Computed values

| Formula | Symmetry | Method | Result |
|---|---|---|---|
| epsilon-ZrH2 | I4/mmm | r2SCAN | unit cell volume (6 atoms) 54.95 Å³ |
| RbSrBiBr6 | No. 149 | r2SCAN | cell volume 376.0 Å³; number of formula units Z 1 |
| Ba3Se4I2 | No. 15 | r²SCAN+rVV10 | unit cell volume (Z = 4) 1291 Å³; volume per atom 35.87 Å³ |
| rock salt CsCl | - | LDA | unit cell volume 306.7 Å³; number of atoms in the cell 8 |
| Ca2TiGeO6 | No. 148 | HSE06 | unit cell volume (hexagonal axes, 30 atoms) 321.6 Å³; volume per atom 10.72 Å³ |
| In4As3Te | No. 121 | r²SCAN+rVV10 | volume of the conventional unit cell (Z = 2) 496.0 Å³ |
| HgCdPI | Pmma | r²SCAN+rVV10 | unit cell volume 499.4 Å³; number of atoms in the cell 16 |
| ZnO | - | rev-vdW-DF2 | volume of the unit cell (Z = 2) 48.54 Å³; volume per atom 12.14 Å³ |
| fcc Mo | - | PW91 | volume of the unit cell 64.43 Å³; number of atoms in the cell 4 |
| Ti2Pd2Zn2InAl | No. 115 | PET-OMat-S (machine-learned potential) | cell volume 128.2 Å³; number of formula units Z 1 |
| NaCdP | No. 194 | r2SCAN | unit cell volume 135.4 Å³; number of atoms in the cell 6 |
| K2U3O9 | No. 164 | r2SCAN | cell volume 230.2 Å³; number of formula units Z 1 |
| Au | - | revPBE | unit cell volume 74.12 Å³; number of atoms in the cell 4 |
| Sr7CaZr8O24 | No. 221 | MACE-MPA-0 (machine-learned potential) | unit cell volume 589.3 Å³; number of formula units Z 1 |
| IrSi | No. 198 | r2SCAN | unit cell volume (8 atoms) 106.0 Å³ |
| IrRhPt10 | C2/m | HISS | conventional cell volume 354.6 Å³; number of atoms in the cell 24 |
| Zn2AuInTe4 | No. 121 | HSEsol | unit cell volume (16 atoms) 479.4 Å³; volume per atom 29.96 Å³ |
| YGeTe3 | P21/m | r²SCAN+rVV10 | unit cell volume 320.3 Å³; number of atoms in the cell 10; volume per atom 32.03 Å³ |
| MgYSn2 | No. 123 | PET-MAD-S 1.6 (machine-learned potential) | unit cell volume 97.86 Å³; number of formula units Z 1 |
| β-SrUO4 | - | r2SCAN | unit cell volume (24 atoms) 358.6 Å³ |
| Tm6Zn23 | No. 225 | r2SCAN | unit cell volume 1922 Å³; number of atoms in the cell 116 |
| BaCaAuBi | No. 216 | PBEsol | conventional cell volume (16 atoms) 487.2 Å³ |
| NbNiSi | No. 74 | BEEF-vdW | unit cell volume 159.3 Å³; number of atoms in the cell 12 |
| ZnGaAlSeTe3 | No. 1 | PBEsol | conventional cell volume (Z = 1) 197.8 Å³ |